At the r²SCAN level, trigonal AgNb(AsO4)2 (P-3m1) shows a per-atom electron population of the occupied As(4p) states of 1.2, a centroid of the occupied As 4p PDOS (E_VBM = 0) of -5.10 eV, a per-atom electron population of the occupied O(2p) states of 4.9 and a centroid of the occupied O 2p PDOS (E_VBM = 0) of -2.89 eV. At the r2SCAN with HSE06 band edges level, a missing germanium atom in tetragonal BeCdGe2P4 (I-4) (2b site (0, 0, 0.5), under growth conditions most favorable to the defect) (remark: further charges may be stable) shows a formation energy (charge +2, Fermi level at VBM) of 1.38 eV, a formation energy (charge 0, Fermi level at VBM) of 1.50 eV, a formation energy (charge -2, Fermi level at VBM) of 4.92 eV, a formation energy (charge -3, Fermi level at VBM) of 6.95 eV and a formation energy (charge -4, Fermi level at VBM) of 8.67 eV. According to r²SCAN, bertrandite Be4Si2O7(OH)2 has a calculated VBM–CBM gap of 6.62 eV. At the r²SCAN level, hexagonal Ta4AuC3 (P6_3/mmc) shows an interband part of Im ε(ω) at a photon energy of 3 eV of 12 and an interband part of Im ε(ω) at a photon energy of 5 eV of 10. At the r²SCAN level, monoclinic V4CN (P2_1/c) shows a volume of 10.5 A^3/atom. At the r2SCAN+rVV10 level, orthorhombic Sr4As3 (Pbam) shows a ratio of bulk modulus to shear modulus of 1.57, a speed of longitudinal sound waves of 3.99 km/s, a transverse elastic wave velocity vt of 2.34 km/s, a Debye sound velocity vD of 2.60 km/s, a ΘD of 248 K and an amorphous limit of the lattice thermal conductivity of 0.50 W/m·K. According to r²SCAN, UPtGe (Pnma) has a calculated band gap with SOC of 0.00 eV. According to r2SCAN shifted to the HSE06 gap with spin–orbit coupling, trigonal LaNiI (P-3m1) has a calculated excess of the optical onset over the energy gap of 0.10 eV, a direct absorption onset at α = 10 μm⁻¹ of 0.51 eV, an absorption coefficient at 589 nm from direct transitions of 28 per μm and an ideal PCE at 0.5 μm absorber thickness (direct transitions only) of 5.9 %. According to MACE-MPA-0+D3(BJ) (machine-learned potential), tetragonal CsRbGeBr4 (I4mm) (+2% biaxial strain in (110), no Poisson relaxation) has a ΔE vs. the undeformed cell of 3.211 meV/atom and a mean biaxial stress (tension positive) of 0.621 GPa. According to r²SCAN, triclinic Ni7Ir2Cu2 (P-1) has a Fermi-level density of states of 0.92 per eV per atom. According to r2SCAN with HSE06 band edges, magnesium replacing zinc in α-zinc metaphosphate (in the growth environment that most promotes this defect) (remark: Its formation energy is below zero at every Fermi level, so either the crystal takes up this defect in bulk, or a competing phase that would limit it isn't listed) has a midgap formation energy of -0.13 eV. According to r²SCAN, hexagonal Ca2PtIn3 (P6_3/mmc) has an electric field gradient Vzz at Ca of 0.81 ×10²¹ V/m², an EFG asymmetry (Ca) of 0.00, a magnitude of the Ca quadrupole coupling constant of 0.800 MHz, a position of the highest-frequency peak in the calcium NQR spectrum of 0.171 MHz, an electric field gradient Vzz at In of -9.90 ×10²¹ V/m² and an EFG asymmetry (In) of 0.24.